DFT results

At the r²SCAN level, MnPdCu4 [C2/m] shows an elastic constant C<sub>46</sub> of 2.1 GPa.

According to r²SCAN, Sr<sub>4</sub>Ti<sub>5</sub>Si<sub>4</sub>O<sub>22</sub> [C2/m, monoclinic] has an elastic constant C<sub>46</sub> of 4.9 GPa.

At the r²SCAN level, SrCuS<sub>2</sub> [Cmcm, orthorhombic] shows an elastic constant C<sub>11</sub> of 66.1 GPa, an elastic constant C<sub>12</sub> of 23.0 GPa, an elastic constant C<sub>13</sub> of 17.4 GPa, an elastic constant C<sub>22</sub> of 142 GPa, an elastic constant C<sub>23</sub> of 46.1 GPa and an elastic constant C<sub>33</sub> of 130 GPa.

According to r²SCAN, La<sub>3</sub>BiO<sub>6</sub> [R-3, rhombohedral] has an elastic constant C<sub>11</sub> of 185 GPa, an elastic constant C<sub>12</sub> of 81.9 GPa, an elastic constant C<sub>13</sub> of 99.5 GPa, an elastic constant C<sub>33</sub> of 148 GPa, an elastic constant C<sub>44</sub> of 39.3 GPa and an elastic constant C<sub>14</sub> of 0.5 GPa.

According to r2SCAN+U, AgCr(PO4)2 [P-1] has an elastic constant C<sub>44</sub> of 50.8 GPa, an elastic constant C<sub>55</sub> of 39.5 GPa, an elastic constant C<sub>66</sub> of 53.9 GPa, an elastic constant C<sub>14</sub> of 12.4 GPa, an elastic constant C<sub>15</sub> of -18.0 GPa and an elastic constant C<sub>16</sub> of -13.5 GPa.

According to r²SCAN, Hf<sub>2</sub>N<sub>2</sub>S [Immm, orthorhombic] has an elastic constant C<sub>11</sub> of 295 GPa, an elastic constant C<sub>12</sub> of 98.3 GPa, an elastic constant C<sub>13</sub> of 73.0 GPa, an elastic constant C<sub>22</sub> of 293 GPa, an elastic constant C<sub>23</sub> of 86.0 GPa and an elastic constant C<sub>33</sub> of 211 GPa.

According to r²SCAN, HfZr<sub>2</sub>NiCu<sub>2</sub>Al<sub>3</sub> [Amm2, orthorhombic] has an elastic constant C<sub>44</sub> of 73.7 GPa, an elastic constant C<sub>55</sub> of 115 GPa and an elastic constant C<sub>66</sub> of 117 GPa.

According to r²SCAN, Ag<sub>3</sub>O<sub>4</sub> [P2<sub>1</sub>/c, monoclinic] has an elastic constant C<sub>11</sub> of 74.7 GPa, an elastic constant C<sub>12</sub> of 72.8 GPa, an elastic constant C<sub>13</sub> of 65.0 GPa, an elastic constant C<sub>22</sub> of 164 GPa, an elastic constant C<sub>23</sub> of 65.8 GPa and an elastic constant C<sub>33</sub> of 157 GPa.

According to r2SCAN+rVV10, C4H10N3O5P [P-1] has an elastic constant C<sub>45</sub> of -1.0 GPa, an elastic constant C<sub>46</sub> of 2.0 GPa and an elastic constant C<sub>56</sub> of -0.2 GPa.

According to r²SCAN, Fe<sub>8</sub>Co<sub>2</sub>Ni [C2/m, monoclinic] has an elastic constant C<sub>46</sub> of 0.2 GPa.

According to r²SCAN, AgAlSnS<sub>4</sub> [I-4, tetragonal] has an elastic constant C<sub>11</sub> of 50.8 GPa, an elastic constant C<sub>12</sub> of 21.3 GPa, an elastic constant C<sub>13</sub> of 32.3 GPa, an elastic constant C<sub>33</sub> of 49.7 GPa, an elastic constant C<sub>44</sub> of 24.9 GPa and an elastic constant C<sub>66</sub> of 20.6 GPa.

At the r²SCAN level, YbP<sub>5</sub> [P2<sub>1</sub>, monoclinic] shows an elastic constant C<sub>46</sub> of -3.1 GPa.

At the r²SCAN level, Sc<sub>2</sub>MgIn<sub>2</sub> [P4/mbm, tetragonal] shows an elastic constant C<sub>11</sub> of 109 GPa, an elastic constant C<sub>12</sub> of 30.8 GPa, an elastic constant C<sub>13</sub> of 56.1 GPa, an elastic constant C<sub>33</sub> of 73.8 GPa, an elastic constant C<sub>44</sub> of 58.8 GPa and an elastic constant C<sub>66</sub> of 46.5 GPa.

At the r²SCAN level, V<sub>12</sub>ZnSn<sub>3</sub> [Pmmm, orthorhombic] shows an elastic constant C<sub>11</sub> of 241 GPa, an elastic constant C<sub>12</sub> of 62.0 GPa, an elastic constant C<sub>13</sub> of 59.7 GPa, an elastic constant C<sub>22</sub> of 237 GPa, an elastic constant C<sub>23</sub> of 60.5 GPa and an elastic constant C<sub>33</sub> of 232 GPa.

At the r²SCAN level, Ca<sub>2</sub>CuAu<sub>3</sub>Ga<sub>4</sub> [P-4m2, tetragonal] shows an elastic constant C<sub>11</sub> of 114 GPa, an elastic constant C<sub>12</sub> of 53.2 GPa, an elastic constant C<sub>13</sub> of 78.6 GPa, an elastic constant C<sub>33</sub> of 125 GPa and an elastic constant C<sub>66</sub> of 20.9 GPa.

At the r2SCAN+rVV10 level, Ba₂K₃S₆U [C2/m, monoclinic] shows an elastic constant C<sub>44</sub> of 17.1 GPa, an elastic constant C<sub>55</sub> of 20.0 GPa, an elastic constant C<sub>66</sub> of 22.2 GPa, an elastic constant C<sub>15</sub> of -4.0 GPa, an elastic constant C<sub>25</sub> of 4.4 GPa and an elastic constant C<sub>35</sub> of -0.6 GPa.

According to r²SCAN, EuRh2Si2 [I4/mmm] has an elastic constant C<sub>11</sub> of 245 GPa, an elastic constant C<sub>12</sub> of 105 GPa, an elastic constant C<sub>13</sub> of 67.6 GPa, an elastic constant C<sub>33</sub> of 168 GPa, an elastic constant C<sub>44</sub> of 91.1 GPa and an elastic constant C<sub>66</sub> of 124 GPa.

According to r²SCAN, Ba2Pt6ZnGe [C2/m] has an elastic constant C<sub>46</sub> of -9.2 GPa.

According to r²SCAN, Nb<sub>3</sub>Ag [Cmmm, orthorhombic] has an elastic constant C<sub>44</sub> of 36.5 GPa, an elastic constant C<sub>55</sub> of 72.7 GPa and an elastic constant C<sub>66</sub> of 37.7 GPa.

At the r2SCAN+rVV10 and r2SCAN level, C<sub>24</sub>H<sub>20</sub>BRb [I-42m, tetragonal] shows an elastic constant C<sub>11</sub> of 13.3 GPa, an elastic constant C<sub>12</sub> of 8.4 GPa, an elastic constant C<sub>13</sub> of 6.6 GPa, an elastic constant C<sub>33</sub> of 22.6 GPa, an elastic constant C<sub>44</sub> of 4.0 GPa and an elastic constant C<sub>66</sub> of 8.8 GPa.

At the r2SCAN+rVV10 level, C30H20Cu4N2O16 [P-1] shows an elastic constant C<sub>24</sub> of -0.8 GPa, an elastic constant C<sub>25</sub> of -2.1 GPa, an elastic constant C<sub>26</sub> of -6.4 GPa, an elastic constant C<sub>34</sub> of -13.1 GPa, an elastic constant C<sub>35</sub> of 1.4 GPa and an elastic constant C<sub>36</sub> of -3.4 GPa.

According to r2SCAN+rVV10, Y5SbS5 [C2/m] has an elastic constant C<sub>44</sub> of 30.8 GPa, an elastic constant C<sub>55</sub> of 59.6 GPa, an elastic constant C<sub>66</sub> of 30.5 GPa, an elastic constant C<sub>15</sub> of -15.4 GPa, an elastic constant C<sub>25</sub> of 0.6 GPa and an elastic constant C<sub>35</sub> of 22.9 GPa.

At the r²SCAN level, In<sub>3</sub>SbO<sub>7</sub> [Cmcm, orthorhombic] shows an elastic constant C<sub>44</sub> of 60.9 GPa, an elastic constant C<sub>55</sub> of 111 GPa and an elastic constant C<sub>66</sub> of 48.0 GPa.

At the r2SCAN+rVV10 level, GaNb<sub>4</sub>Te<sub>4</sub>Se<sub>4</sub> [F-43m, cubic] shows an elastic constant C<sub>11</sub> of 96.5 GPa, an elastic constant C<sub>12</sub> of 43.2 GPa and an elastic constant C<sub>44</sub> of 28.7 GPa.